Formula  Space group  Method  Remark  Result
tetragonal La3LuO4Bi4S8  I4mm, tetragonal  r2SCAN+D3(BJ)  -  conventional cell volume 889.1 Å³; number of formula units Z 2; volume per atom 22.23 Å³
cubic MoV3  Fm-3m, cubic  r²SCAN  -  conventional cell volume 220.6 Å³; number of atoms in the cell 16
Ti4Cr  I4/m  r2SCAN+rVV10  -  conventional cell volume (Z = 2) 158.5 Å³
monoclinic U2LaK3Te6  C2/m, monoclinic  r2SCAN+rVV10  -  conventional cell volume 898.3 Å³; number of formula units Z 2; volume per atom 37.43 Å³
Ti2Pd2GaSb  Fdd2  PET-OMat-S (machine-learned potential)  -  conventional cell volume 905.7 Å³; number of atoms in the cell 48
monoclinic Ga2AlLa3Ca3Si3  C2, monoclinic  PBEsol  -  conventional cell volume 607.9 Å³; number of atoms in the cell 24; volume per atom 25.33 Å³
hexagonal NbInHg2S2  P-6m2, hexagonal  r2SCAN+rVV10  -  conventional cell volume 132.9 Å³; number of atoms in the cell 6; volume per atom 22.15 Å³
orthorhombic ZnK2P2  Cmc2_1, orthorhombic  r²SCAN  -  conventional cell volume (20 atoms) 504.2 Å³
orthorhombic InAsTe  Pnma, orthorhombic  r2SCAN+rVV10  -  conventional cell volume 364.2 Å³; number of formula units Z 4
perovskite MgGeO3  Pnma, orthorhombic  rigid-ion Morse (force field)  -  conventional cell volume 187.9 Å³; number of formula units Z 4; volume per atom 9.394 Å³
monoclinic Cr5Te8  -  PBE  -  conventional cell volume (Z = 2) 661.2 Å³; volume per atom 25.43 Å³
Tb2GeTe  R-3m  r2SCAN+rVV10  -  conventional cell volume (hexagonal axes, Z = 3) 330.5 Å³
tetragonal CdBaAsF  P4/nmm, tetragonal  PBEsol+D3(BJ)  -  conventional cell volume (8 atoms) 174.2 Å³
hexagonal TlK  P-62m, hexagonal  r²SCAN  -  conventional cell volume (Z = 11) 991.5 Å³
LiFe3O6  P-31m  r2SCAN+U  -  conventional cell volume 114.1 Å³; number of formula units Z 1
NbW3  P42/mmc  HSEsol+SOC  -  conventional cell volume 129.6 Å³; number of formula units Z 2; volume per atom 16.21 Å³
tetragonal BiGa2As  I-42d, tetragonal  r²SCAN  -  conventional cell volume 431.8 Å³; number of formula units Z 4
Y10Mg3Ru  P63/mmc  r²SCAN  -  conventional cell volume (28 atoms) 824.3 Å³
NiAuIn3  P3m1  r2SCAN+rVV10  -  conventional cell volume 97.50 Å³; number of atoms in the cell 5
AuAlNI  R3m  LDA  doubtful: it relaxed to a cell whose proportions differ from the given one's by over 8%  conventional cell volume (hexagonal axes) 224.0 Å³; number of atoms in the cell 12
Na3GdI6  P21/c  r2SCAN+rVV10  -  conventional cell volume 730.2 Å³; number of formula units Z 2; volume per atom 36.51 Å³
trigonal Al6AsP2Sb3  P31m, trigonal  PET-MAD-S 1.6 (machine-learned potential)  -  conventional cell volume (Z = 1) 303.3 Å³
tetragonal Mo4Ta5Ti  P4/mmm, tetragonal  r²SCAN  -  conventional cell volume 168.3 Å³; number of formula units Z 1; volume per atom 16.83 Å³
orthorhombic TaTi5KSi10As2  Imm2, orthorhombic  r²SCAN  -  conventional cell volume (38 atoms) 612.2 Å³; volume per atom 16.11 Å³